When palladium boride (Pd₂B) (space group P6₃/mmc, hexagonal) is calculated with r2SCAN, the conventional cell volume (6 atoms) is 74.75 Å³ and the volume per atom is 12.46 Å³.
We ran PBEsol on antifluorite dirhodium phosphide and found that its unit cell volume (Z = 4) is 164.8 Å³.
When SrAgTeBr (space group P4/nmm, tetragonal) is calculated with r2SCAN, the unit-cell volume is 229.5 Å³ and the number of atoms in the cell is 8.
When In₆Al₅GaP₁₀As₂ (space group P1, triclinic) is calculated with PBE, the conventional cell volume (Z = 1) is 573.2 Å³.
We ran r2SCAN on ZnLi₂SiS₄ (space group Pmn2₁, orthorhombic) and found that its conventional cell volume (Z = 2) is 308.7 Å³ and its volume per atom is 19.30 Å³.
We ran PET-OMat-S (machine-learned potential) on tantalum ruthenium oxide (TaRuO₄) (space group Pmmm, orthorhombic) and found that its cell volume is 137.3 Å³ and its number of atoms in the cell is 12.
When Sc4Co3Ga (space group P4/mmm) is calculated with r2SCAN, the cell volume V is 131.4 Å³ and the number of atoms in the cell is 8.
When TeO3 (space group R-3c) is calculated with PBEsol, the volume of the conventional unit cell (hexagonal axes) is 282.6 Å³ and the number of atoms in the cell is 24.